Computed values

formula; space group; functional; result
CdSn2Se2Te; P3m1; r²SCAN-L; unit cell volume (6 atoms) 168.1 Å³
HfZr2PtSe8; #6; PET-OMat-S+D3(BJ) (machine-learned potential); "unit cell volume 280.0 Å³; number of atoms in the cell 12"